Calculated properties

r2SCAN meta-GGA predicts that TlDy15O23(O2) (space group P1, #1) has an energy gain on self-trapping of an excess electron of 1.54 eV and an electron polaron level below the CBM of 3.09 eV. HSE06 hybrid DFT predicts that B substituting for Ga in beta-gallium(III) oxide (Wyckoff position 4i (0.09, 0, 0.29)) has a (+2/+1) charge transition level above the VBM of 0.61 eV, a (+2/+1) charge transition level below the CBM of 3.60 eV, a (+1/0) charge transition level above the VBM of 0.78 eV and a (+1/0) charge transition level below the CBM of 3.43 eV. DFT-LDA gives the (11-20) facet of Mg4PtPdGe2 (space group P-6m2, #187) (thickness t = 10.9 Å) (remark: doubtful) an average DOS within approximately ±0.2 eV of the Fermi level of 0.232 states/eV per atom. the study of doping limits (r2SCAN, against HSE06's band edges) gives LiGe2N3 (space group Cmc21) an n-type doping limit (E_CBM − E_F) of 0.49 eV and a Fermi-level limit for hole doping, measured upward from the top of the valence band of 1.55 eV. r2SCAN meta-GGA gives the (1-10) facet of BaLaNb2O3N3 (space group P1, #1) (remark: may be polar) a γ_surf of 1.35 J/m². HSE06 hybrid DFT predicts that C16H14Cl2N2O2 (space group P-1, #2) has a calculated bandgap energy of 2.64 eV. vdW-DF-C09 predicts that CdScRhPt (space group F-43m, #216) has a formation enthalpy of -0.79 eV/atom. PET-MAD-S 1.6 (machine-learned potential) predicts that CdPb5S2Se4 (space group P1) has a bulk elastic modulus of 41 GPa. r2SCAN meta-GGA predicts that NiPt2Zn (space group Pmmm, #47) has a modulus of the Ni atomic spin moment with SO coupling of 1.04 μB. r2SCAN meta-GGA gives HfNb3C4 (space group Pm-3m) a plasma energy of 6.62 eV, a square root of the mean-square Fermi velocity of 7.85 ×10⁵ m/s and a product of electrical resistivity ρ and carrier mean free path λ of 8.87 ×10⁻¹⁶ Ω m². r2SCAN+DMFT at 600 K, paramagnetic predicts that CrNb6O7 (space group R-3, #148) (double counting: following, bands: r2scan, kelvin: 600) has a paramagnetic DMFT band gap of 0.0 eV, a long-time local moment from DMFT of 1.88 μB and a DMFT instantaneous local magnetic moment of 2.43 μB. r2SCAN meta-GGA predicts that Rb2Ti4H3F21 (space group P-1, #2) has a bulk elastic modulus of 12 GPa. r2SCAN+U gives Cu2Co3O8 (space group P-1, #2) an n-type DOS effective mass of 3.2 m_e, an effective density of states in the conduction band at room temperature of 1.4e+20 cm⁻³, an energy separation to the next conduction band of the same spin of 0.34 eV, a hole eff. mass of 1.9 m_e, a valence band DOS mass of 2.8 m_e and an effective DOS N_v (T = 300 K) of 1.2e+20 cm⁻³. r2SCAN+rVV10 predicts that CsDyGeI6 (space group P312, #149) (remark: 4f levels left out) has a convex hull distance ΔE_hull of 47 meV per atom, a ρ of 4.31 g/cm3 and a formation energy with SOC of -1.172 eV/atom. HSE06 hybrid DFT gives As on Cu's site in KCu4AsS4 (space group P21) (site 2a at 0.42 0.12 0.87) a (-1/-2) charge transition level above the VBM of 1.55 eV and a (-1/-2) charge transition level below the CBM of 0.70 eV. GFN1-xTB (tight binding) gives Sn3Ge8Si (space group P3m1, #156) a min. optical phonon freq. at Γ (imag. as negative) of 25.52 cm^-1. r2SCAN+rVV10 gives a β-Mn-type Mo3Al2C(110)/cubic AgCl(110) junction a minimum atom–atom distance between film and substrate of 2.29 Å and an interface dipole of -1.56 eV. r2SCAN+rVV10 gives CsGdTe4 (space group P4/nbm, #125) a mean atoms-in-molecules (AIM) basin volume for Cs of 40.8 Å3, a mean atoms-in-molecules (AIM) basin volume for Gd of 18.6 Å3 and a mean atoms-in-molecules (AIM) basin volume for Te of 40.1 Å3. r2SCAN meta-GGA predicts that La2Ir3PtGe4 (space group P-4m2) has a N(E_F) of 0.48 per eV per atom. r2SCAN meta-GGA gives La3Co2(CN)2N (space group I4/mmm, #139) an imaginary dielectric function ε_2 (interband only) at 3 eV of 9.7 and an imaginary dielectric function ε_2 (interband only) at 5 eV of 5.9. HSE06 hybrid DFT gives the (010) facet of BeZnTe2 (space group Pmc2_1, #26) (thickness t = 21.4 Å) a calculated bandgap energy of 2.55 eV. r2SCAN meta-GGA gives ScZrPd2Sn2 (space group R3m, #160) a product of resistivity and electron mean free path along the least favourable axis of 36.7 ×10⁻¹⁶ Ω m². r2SCAN+rVV10 shifted to the HSE06 gap predicts that C24H14O4 (space group P-1, #2) has a refractive index (589 nm, nearly ⊥ bc plane) of 1.64, a refractive index at 589 nm at 46° to the c axis of 1.98 and a principal refractive index at 589 nm (39° from b) of 2.08. PBEsol+SOC predicts that BaCoAsO6 (space group P312, #149) has a net magnetization of 0.22 μB/atom.